DFT results

SrV2(P2O7)2 (P-1) / r²SCAN+U / root mean square displacement (RMSD) of P along the crystallographic a axis at 298 K 0.069 angstrom / rms displacement of P along the b axis at 298 K 0.068 angstrom / root-mean-square displacement of phosphorus along the c axis at 298 K 0.074 angstrom / root mean square displacement (RMSD) of O along the crystallographic a axis at 298 K 0.095 angstrom / rms displacement of O along the b axis at 298 K 0.097 angstrom / root-mean-square displacement of oxygen along the c axis at 298 K 0.099 angstrom
Y2ZnMnO6 (#14) / r²SCAN+U / net magnetization 0.30 Bohr magnetons per atom
FeNi5 (#123) / r²SCAN / lowest Γ-point phonon frequency excluding acoustic modes (imaginary reported as negative) 108.9 cm⁻¹
C26H26N2S4 (#1) / r²SCAN+rVV10 shifted to the HSE06 gap / long-wavelength index of refraction 1.84 / high-frequency dielectric constant ε∞ 3.40 / index of refraction n for 589 nm light 1.96 / Δn (long-wavelength limit) 0.195 / birefringence at 589 nm 0.313 / E_onset (direct absorption, α = 1/μm) 2.14 eV